Cs3TlF6 (I4/mmm)
functional: r2SCAN meta-GGA
total spin moment: 0.00 μB/formula unit

Co3Ni5Sn4 (No. 156)
functional: r2SCAN meta-GGA
remark: doubtful; another spin order may be lower
total spin moment: 4.12 μB/formula unit

ferberite (FeWO4) (P2/c)
functional: BEEF-vdW
remark: in its own antiferromagnetic order
total spin moment: 0.00 μB/formula unit

Cu2VCl6 (No. 146)
functional: vdW-DF2
remark: another spin order may be lower
total spin moment: 1.00 μB/formula unit

ErIr2Si2 (No. 139)
functional: r2SCAN meta-GGA
remark: other calculations of this phase find no net moment
total spin moment: 2.80 μB/formula unit

BaCa3Ti4O12 (No. 123)
functional: r2SCAN+U
total spin moment: 0.00 μB/formula unit

melanothallite (Cu2OCl2)
functional: r2SCAN+U
total spin moment: 0.00 μB/formula unit

AcICl3 (No. 4)
functional: r2SCAN+rVV10
total spin moment: 0.00 μB/formula unit